| crystal | space group | case | theory | remark | result | expt. |
|---|---|---|---|---|---|---|
| Cs2GeF2Br2Cl2 | Fmmm, no. 69 | - | hybrid DFT (HSE06) | doubtful: two programs disagree under PBEsol | lattice constant a 10.15 Å | - |
| CaScCuSe3 | P21/m, no. 11 | - | hybrid DFT (HSE06) | - | lattice constant a 7.976 Å; lattice constant b 3.902 Å; lattice constant c 8.815 Å; density 4.811 g/cm³; mean distance to the nearest neighbour 2.628 Å; β of the conventional cell 104.1 ° | - |
| Pb3Sn3SeTe5 | P2/m, no. 10 | - | DFT (r2SCAN) | - | lattice constant a 7.844 Å; lattice constant b 4.519 Å; lattice constant c 11.09 Å | - |
| alpha-PbO2-type GeO2 | Pbcn | Te substituting for Ge, 1 in 8 | DFT (r2SCAN) | - | lattice constant a 4.427 Å; lattice constant b 5.389 Å; lattice constant c 4.903 Å; mean distance from the doped site to its 6 nearest neighbours 2.104 Å; change in volume per atom 6.755 % | - |
| BaSrZn2Sn2 | P-3m1 | -0.8% biaxial strain in the (0001) plane | DFT (r2SCAN) | - | lattice constant a 4.618 Å; lattice constant c 9.626 Å; density 5.540 g/cm³; mean distance to the nearest neighbour 2.969 Å; shortest distance from Zn to its first shell of neighbours 2.667 Å; longest distance from Zn to its first shell of neighbours 2.667 Å | - |
| perovskite LaRhO3 | - | - | r2SCAN+rVV10 | - | lattice constant a 5.724 Å; lattice constant b 7.884 Å; lattice constant c 5.502 Å | a = 3.94 Å (perovskite type, on the paper's own axes) |
| rock-salt BaO | - | - | DFT (PBEsol) | - | lattice constant a 5.492 Å | a = 5.52 Å (sodium chloride structure, 298 K) |
| Sc2V2O7 | C2/m, no. 12 | FM | DFT (r2SCAN) | - | lattice constant a 6.263 Å; lattice constant b 8.944 Å; lattice constant c 5.103 Å; density 3.583 g/cm³; mean distance to the nearest neighbour 1.846 Å; β of the conventional cell 99.94 ° | - |
| In3Al3NP5 | P3m1, no. 156 | at a pressure of 4.5 GPa | DFT (r2SCAN) | - | lattice constant a 3.851 Å; lattice constant c 18.98 Å; density 4.047 g/cm³; mean distance to the nearest neighbour 2.305 Å; shortest distance from P to its first shell of neighbours 2.315 Å; longest distance from P to its first shell of neighbours 2.523 Å | - |
| V8Ru | I4/mmm | Cr substituting for V (next to 2 Ru and 6 V), 1 in 24 | DFT (r2SCAN) | - | lattice constant a 8.920 Å; lattice constant c 2.968 Å; mean distance from the doped site to its 8 nearest neighbours 2.550 Å; change in volume per atom -0.609 % | - |
| Ti4WGe3 | C2/c, no. 15 | - | DFT (r2SCAN) | - | lattice constant a 11.15 Å; lattice constant b 9.915 Å; lattice constant c 5.110 Å | - |
| LiSr4TaNb2O12 | I4/mmm, no. 139 | - | hybrid DFT (HSE06) | - | lattice constant a 8.029 Å; lattice constant c 8.045 Å; density 5.867 g/cm³; mean distance to the nearest neighbour 2.128 Å | - |
| cubic Laves phase LaAl2 | Fd-3m | - | PBE0 | - | lattice constant a 8.134 Å | a = 8.12 Å (Cu2Mg type (C15)) |
| ZrP | Fm-3m, no. 225 | - | DFT (PBEsol) | - | lattice constant a 5.237 Å; density 5.652 g/cm³; mean distance to the nearest neighbour 2.618 Å; mean distance from P to its 6 nearest neighbours 2.618 Å | a = 5.27 Å (NaCl type), density 5.43 g/cm³ (α, X-ray) |
| TiMoGe4 | F222, no. 22 | - | DFT (r2SCAN) | - | lattice constant a 4.898 Å; lattice constant b 8.709 Å; lattice constant c 8.723 Å; density 7.754 g/cm³; mean distance to the nearest neighbour 2.588 Å | - |
| CaAuGa6 | P4/mmm, no. 123 | biaxially strained by +1.5% in the (001) plane | DFT (r2SCAN) | - | lattice constant a 4.476 Å; lattice constant c 7.888 Å; density 6.887 g/cm³; mean distance to the nearest neighbour 2.662 Å; shortest distance from Ca to its first shell of neighbours 3.388 Å; longest distance from Ca to its first shell of neighbours 3.390 Å | - |